Simulation summary

We ran r2SCAN+rVV10 on trigonal RbHoMgBr6 (P-31c, no. 163) and found that its unit-cell volume is 634.0 Å³, its number of formula units Z is 2 and its volume per atom is 35.22 Å³.
We ran r²SCAN on MnCo3Pt4 (Pmma) and found that its unit-cell volume (Z = 2) is 218.9 Å³.
When Zn2Mn2N (Cmmm) is calculated with PET-OMat-S (machine-learned potential) (remark: doubtful: it relaxed to a cell whose proportions differ from the given one's by over 8%), the unit-cell volume is 129.3 Å³ and the number of formula units Z is 2.
We ran PBE on trigonal Ga2NP (P3m1, no. 156) and found that its unit-cell volume is 128.8 Å³, its number of atoms in the cell is 8 and its volume per atom is 16.10 Å³.
When orthorhombic Ag3Cu3Bi2 (Pmm2, no. 25) is calculated with AM05, the unit-cell volume is 146.0 Å³, the number of atoms in the cell is 8 and the volume per atom is 18.25 Å³.
When rhombohedral BiSb7 (R3m, no. 160) is calculated with MACE-MPA-0 (machine-learned potential), the unit-cell volume (hexagonal axes) is 792.9 Å³, the number of formula units Z is 3 and the volume per atom is 33.04 Å³.
When Al3InB4Sb6As2 (Cm) is calculated with r2SCAN+rVV10, the unit-cell volume is 723.4 Å³ and the number of formula units Z is 2.
We ran r²SCAN on orthorhombic Zr2Zn3 (Cmcm, no. 63) and found that its unit-cell volume (Z = 4) is 355.0 Å³ and its volume per atom is 17.75 Å³.
When m-ZrO2 is calculated with TM, the unit-cell volume (12 atoms) is 140.7 Å³ and the volume per atom is 11.72 Å³.
When monoclinic SmLu3Al2O9 (P2_1/c, no. 14) is calculated with r²SCAN, the unit-cell volume is 796.2 Å³, the number of formula units Z is 4 and the volume per atom is 13.27 Å³.
When orthorhombic Cd3CoSeS3 (Amm2, no. 38) is calculated with PBE, the unit-cell volume is 397.3 Å³ and the number of formula units Z is 2.
We ran LDA on orthorhombic In5P2As2Sb (Imm2, no. 44) and found that its unit-cell volume (20 atoms) is 548.3 Å³.